Computed values

| Formula | Space group | System | Theory | Directionally averaged tensile surface stress [N/m] |
|---|---|---|---|---|
| Co3Ni7 | C2/m | (510) surface, ending in Co3Ni7 over Co3Ni7 | r²SCAN | 2.2 |
| Cu2WO4 | P-1 | (010) surface, ending in half a plane of O over half a plane of O and CuW | r²SCAN | 0.4 |